First-principles data

Pbam Ti9Se2(010) on P-3m1 PtTe2(0001) | r2SCAN+rVV10 | work of separation W_sep 1.23 J/m2 | smallest cross-interface atomic separation 2.69 Å | interfacial contact potential -0.41 eV
NbMn2Ni3O8 [C2/m, #12] | r2SCAN+U | atomic volume 11.1 Å³/atom
Hg2CuCs3F9 [C2/m, #12] | r²SCAN | energy above the ground-state hull 18 meV per atom | E_coh per atom 3.23 eV per atom | calculated density 6.51 g/cm³ | formation energy with SOC -2.237 eV per atom
SnPd2BaAs [P4/nmm, #129] | r²SCAN | V_zz at the Ba nucleus 2.66 ×10²¹ V/m² | barium electric field gradient (EFG) asymmetry parameter 0.00 | magnitude of the Ba quadrupole coupling constant 15.2 MHz | highest NQR transition frequency for Ba 7.58 MHz | V_zz at the Sn nucleus -14.6 ×10²¹ V/m² | tin electric field gradient (EFG) asymmetry parameter 0.00
3C-gallium phosphide, complex formed by tellurium on the phosphorus site and tellurium on the phosphorus site | r²SCAN | lowest energy found at a separation of 5.45 Å relative to the nearest-neighbor pair (charge state +2) -0.09 eV
AuRuMo [Fmm2, #42] | r²SCAN | atomic volume 15.7 Å³/atom
W3SnRb2O12 [C2, #5] | HSE | computed minimum vertical gap between the valence and conduction bands 4.46 eV | computed fundamental gap including spin–orbit effects 4.37 eV | computed minimum direct band gap with spin-orbit coupling 4.39 eV
CuPSe2 [Pnma, #62] | r²SCAN | ratio of absorption cross-section to particle volume for a small sphere suspended in water at wavelengths of 400 to 700 nm 11 μm²/μm³ | ratio of absorption cross-section to particle volume for a small sphere suspended in water at wavelengths of 700 to 1350 nm 5.7 μm²/μm³
NbSbF10 [P-1, #2], conduction electrons | HSE06 + SOC (remark: The electrons are so heavy that they may hop rather than move in bands, which the calculation assumes) | Seebeck coefficient at 900 K and a carrier concentration of 1e+18 cm⁻³ -798 μV K⁻¹ | Seebeck coefficient at 900 K and a carrier concentration of 1e+19 cm⁻³ -599 μV K⁻¹ | Seebeck coefficient at 900 K and a carrier concentration of 1e+20 cm⁻³ -400 μV K⁻¹ | Seebeck coefficient at 900 K and a carrier concentration of 1e+21 cm⁻³ -196 μV K⁻¹
Al4Co3 [R-3m, #166] | r²SCAN | ratio of absorption cross-section to particle volume for a small sphere suspended in water at wavelengths of 400 to 700 nm 14 μm²/μm³ | ratio of absorption cross-section to particle volume for a small sphere suspended in water at wavelengths of 700 to 1350 nm 7.8 μm²/μm³
C20H20Cl2N2O4 [P-1, #2] | r2SCAN+rVV10 | bulk modulus K 15 GPa
RhLaPO [P4/nmm, #129] | r²SCAN | wavelength of the reflectance dip 480 nm | dip reflectance 32 %